Simulation summary

GaPd8 in I4/mmm / DFT (r2SCAN) (remark: without LO-TO splitting) / top optical phonon: 210 cm-1
C4H10N4Se2 in P-1, at p = 4 GPa / HSE06+BSE / binding energy of the lowest direct exciton: 1.111 eV / refractive index at 589 nm with excitons: 2.160
Al13Ga3 in Amm2 / DFT (r2SCAN) / energy of formation: 0.04 eV/atom
LaMg2S3 in P-3m1 / hybrid DFT (HSE06) / volume: 20.1 Å³/atom
Cr4In in P-1 / r2SCAN-L / volume: 13.0 Å³/atom
Cu2O3Si in Imm2 / DFT (r2SCAN) (remark: has imaginary modes) / most imaginary phonon frequency: -117 cm-1 / highest phonon frequency: 1042 cm-1 / highest longitudinal phonon frequency at gamma: 1040 cm-1
InMnS3Y in Cmcm / DFT (r2SCAN) (remark: has imaginary modes) / most imaginary phonon frequency: -33 cm-1 / highest phonon frequency: 345 cm-1 / highest longitudinal phonon frequency at gamma: 345 cm-1
Ca2InNbO6 in P21/c, holes / HSE06 + SOC / Seebeck coefficient at 900 K (doping 1e+18 per cm³): 886 μV/K / Seebeck coefficient at 900 K (doping 1e+19 per cm³): 688 μV/K / Seebeck coefficient at 900 K (doping 1e+20 per cm³): 490 μV/K / Seebeck coefficient at 900 K (doping 1e+21 per cm³): 292 μV/K